DFT results

- Nb₂Sn₃Ge in #43: r2SCAN volume of the conventional unit cell 1028 Å³, number of formula units Z 8
- ordered ScZr₀.₅Ti₀.₅Au₄ in #139: HSE06 volume of the conventional unit cell (24 atoms) 434.0 Å³